First-principles data

- SnGe₃Se₄ [Pm3̄m]: DFT (r2SCAN) cell volume 188.8 Å³, number of formula units Z 1
- Sn₄SiGeAs₈ [Pm]: DFT (r2SCAN) unit cell volume (14 atoms) 403.9 Å³, volume per atom 28.85 Å³
- CdMnTe2 [P312]: SevenNet-l3i5 (machine-learned potential) (remark: not the ground state) cell volume V (Z = 3) 320.7 Å³
- MgPt₄NiPd₃ [Fmm2]: DFT (PBEsol) volume of the unit cell (36 atoms) 517.5 Å³, volume per atom 14.38 Å³
- NbSn₂Se₃S₃ [Cm]: r2SCAN+D3(BJ)-ATM volume of the conventional unit cell 439.5 Å³, number of atoms in the cell 18
- Ca₂ScTaO₆ [P4/mmm]: SevenNet-0 (machine-learned potential) volume of the conventional unit cell (Z = 1) 132.0 Å³, volume per atom 13.20 Å³
- BaHgF₄ [R3̄m]: DFT (PBEsol) unit-cell volume (hexagonal axes, 18 atoms) 303.7 Å³, volume per atom 16.87 Å³
- CoAgSn8 [C222]: DFT (PBE) cell volume V 503.5 Å³, number of formula units Z 2